Calculated properties

crystal & symmetry & theory & volume [A^3/atom] \\
\hline
C1 La1 Ni1 & P$\bar{1}$, triclinic & r²SCAN & 17.6 \\